When CrMo3Zr2 (R-3m) is calculated with r2SCAN meta-GGA, the average Bader volume per Zr atom is 15.1 Å3, the average Bader volume per Mo atom is 20.4 Å3 and the average Bader volume per Cr atom is 15.0 Å3.